Simulation summary

DFT (r2SCAN) run on orthorhombic Ga3AlBSb5 [Imm2] finished: incompressibility = 60 GPa
r2SCAN+rVV10 and r2SCAN run on tetragonal Ga4SnSb2Se [I-42m] finished: maximum longitudinal piezoelectric stress coefficient = 0.41 C/m², largest longitudinal piezoelectric charge coefficient = 5.0 pC/N, largest piezoelectric shear constant d = 9.3 pC/N, magnitude of dh = 0.0 pC/N, maximum longitudinal piezoelectric voltage coefficient = 31.0 mV m/N, square of the maximum thickness-mode electromechanical coupling factor = 1.0 %